{"formula": "Fe5Pd6Ge", "sg": "Immm", "xc": "PBEsol", "conventional cell volume [Å³]": 321.7, "number of atoms in the cell": 24}
{"formula": "Sr2N", "sg": "R-3m", "xc": "MACE-MPA-0 (machine-learned potential)", "cell volume (hexagonal axes, Z = 3) [Å³]": 267.9}
{"formula": "PtCuSe4", "sg": "P2/m", "xc": "r²SCAN", "unit cell volume (Z = 1) [Å³]": 124.9}
{"formula": "PtNb7", "sg": "P4/mmm", "xc": "r2SCAN+SOC", "cell volume (Z = 1) [Å³]": 140.6, "volume per atom [Å³]": 17.58}
{"formula": "tantalum pentoxide", "sg": "Cmmm", "xc": "SevenNet-0 (machine-learned potential)", "conventional cell volume [Å³]": 198.0, "number of atoms in the cell": 14}
{"formula": "BiLaO4", "sg": "I41/a", "xc": "r²SCAN", "volume of the conventional unit cell [Å³]": 359.4, "number of formula units Z": 4, "volume per atom [Å³]": 14.98}
{"formula": "Cu2Nb", "sg": "P6/mmm", "xc": "PBEsol", "conventional cell volume [Å³]": 39.92, "number of atoms in the cell": 3}
{"formula": "TaRuCoAl", "sg": "P4mm", "xc": "MS-B86bl", "volume of the conventional unit cell [Å³]": 55.13, "number of atoms in the cell": 4, "volume per atom [Å³]": 13.78}
{"formula": "LaLiS2", "sg": "R3m", "xc": "rSCAN", "unit cell volume (hexagonal axes, 12 atoms) [Å³]": 297.6, "volume per atom [Å³]": 24.80}
{"formula": "GaAlLa2", "sg": "Cmcm", "xc": "r²SCAN", "unit cell volume [Å³]": 413.2, "number of formula units Z": 4, "volume per atom [Å³]": 25.83}
{"formula": "Al2Ga2Zn15HgS16Cl12", "sg": "P-4", "xc": "r2SCAN+rVV10", "conventional cell volume [Å³]": 1049, "number of atoms in the cell": 48}
{"formula": "Yb3SrO4", "sg": "Pm-3m", "xc": "r²SCAN", "volume of the unit cell [Å³]": 116.2, "number of atoms in the cell": 8}
{"formula": "H3CdSBr3", "sg": "P1", "xc": "rev-vdW-DF2", "unit cell volume (Z = 1) [Å³]": 185.2}
{"formula": "BiMg2O2(PO4)", "sg": "Cmcm", "xc": "r²SCAN", "conventional cell volume (40 atoms) [Å³]": 490.4}
{"formula": "Ti2CS", "sg": "P63/mmc", "xc": "PW91", "unit cell volume (8 atoms) [Å³]": 100.3, "volume per atom [Å³]": 12.54}
{"formula": "SnCo2As", "sg": "P21/c", "xc": "r2SCAN+rVV10", "unit cell volume (Z = 4) [Å³]": 230.1}